[r2SCAN+rVV10] Os2AlSi2 (space group P-3m1): density = 10.60 g/cm³, cohesive energy = 6.29 eV/atom, states at Fermi level = 0.57 per eV per atom
[r2SCAN+rVV10] NaMnF4 (space group P21/c): density = 3.56 g/cm³, cohesive energy = 4.33 eV/atom
[r2SCAN] LiCdF3 (space group Pnma): density = 4.81 g/cm³, energy above competing phases = 77 meV/atom, cohesive energy = 3.75 eV/atom
[r2SCAN+rVV10] YbSi2 (space group I41/amd): density = 6.85 g/cm³, energy above competing phases = -26 meV/atom, cohesive energy = 4.55 eV/atom, states at Fermi level = 0.39 per eV per atom [measured: YbSi2 (hexagonal, P6/mmm): density 7.54 g/cm³]
[r2SCAN] pyrite-type RhSe2 (space group Pa-3): density = 7.83 g/cm³, energy above competing phases = 62 meV/atom, cohesive energy = 3.95 eV/atom, states at Fermi level = 0.75 per eV per atom [measured: density 8.03 g/cm³ (pyrite, powder, experimental density)]
[r2SCAN] Zn2Ru(CN)6 (space group P-31m): density = 3.18 g/cm³, energy above competing phases = 204 meV/atom, cohesive energy = 5.45 eV/atom
[PBE+D3(BJ)] As2Si3O9 (space group P6_3/m): density = 3.324 g/cm³, mean distance to the nearest neighbour = 1.660 Å, lattice constant a = 6.832 Å, lattice constant c = 9.345 Å, mean distance from the As site to its 3 nearest neighbours = 1.825 Å
[r2SCAN+rVV10] CsICl (space group I4/mmm): density = 3.04 g/cm³, energy above competing phases = 97 meV/atom, cohesive energy = 2.65 eV/atom
[PBE] AgFeS2 (space group I-42d): density = 4.58 g/cm³, energy above competing phases = 112 meV/atom, cohesive energy = 3.68 eV/atom [measured: density 4.53 g/cm³ (chalcopyrite)]
[r2SCAN+U] MnTiCl5 (space group C2/m): density = 2.63 g/cm³, energy above competing phases = 7 meV/atom
[r2SCAN] Ba4Ir3Ga (space group P-3m1): density = 8.12 g/cm³, energy above competing phases = 13 meV/atom, cohesive energy = 4.43 eV/atom, states at Fermi level = 0.35 per eV per atom
[r2SCAN+U] MoF4 (space group Fmmm): density = 4.40 g/cm³, energy above competing phases = 50 meV/atom
[r2SCAN] Re4CoIr (space group Amm2): density = 19.85 g/cm³, energy above competing phases = 73 meV/atom, cohesive energy = 7.09 eV/atom, states at Fermi level = 0.65 per eV per atom
[r2SCAN] CaBiO2Cl (space group P2_1/m): density = 5.31 g/cm³, energy above competing phases = -63 meV/atom, cohesive energy = 4.50 eV/atom
[r2SCAN] Bi4Ti3O12 (space group I4/mmm): density = 8.18 g/cm³, energy above competing phases = 58 meV/atom, cohesive energy = 5.25 eV/atom [measured: density 7.96 g/cm³ (tetragonal)]
[r2SCAN] LiCeCo (space group Pnma): density = 6.25 g/cm³, cohesive energy = 3.41 eV/atom, states at Fermi level = 0.41 per eV per atom
[PBEsol] B2 RhAl (space group Pm-3m): density = 8.215 g/cm³, mean distance to the nearest neighbour = 2.574 Å, lattice constant a = 2.972 Å, mean distance from the Rh site to its 8 nearest neighbours = 2.574 Å [measured: density 8.1 g/cm³ (X-ray), a = 2.98 Å (CsCl type)]
[PBEsol] Ti2ScN (space group P6_3/mmc): density = 4.393 g/cm³, mean distance to the nearest neighbour = 2.316 Å, lattice constant a = 3.017 Å, lattice constant c = 14.84 Å, mean distance from the Sc site to its 12 nearest neighbours = 3.060 Å
[r2SCAN+U] K2MnO3 (space group I2_12_12_1): density = 3.37 g/cm³ [measured: K2MnO3 (phase not stated): density 3.071 g/cm³ (298 K)]
[r2SCAN] Tl2SiF6 (space group Fm-3m): density = 6.133 g/cm³, mean distance to the nearest neighbour = 1.992 Å, lattice constant a = 8.418 Å, mean distance from the Tl site to its 12 nearest neighbours = 3.003 Å [measured: density 5.72 g/cm³, a = 8.6 Å (J1_1 (K2PtCl6 type), diffraction)]
[r2SCAN] MoPN (space group Cmc21): density = 6.81 g/cm³, energy above competing phases = 91 meV/atom, states at Fermi level = 0.15 per eV per atom
[r2SCAN+rVV10] rhombohedral BiFeO3 (space group R3c): density = 8.48 g/cm³, energy above competing phases = -2 meV/atom, cohesive energy = 4.75 eV/atom [measured: density 8.38 g/cm³ (bulk)]
[PBEsol] K2AgAuS2 (space group C2/c): density = 4.53 g/cm³
[r2SCAN+rVV10] Na3AuTe2 (space group R-3c): density = 4.74 g/cm³, energy above competing phases = -10 meV/atom, cohesive energy = 2.89 eV/atom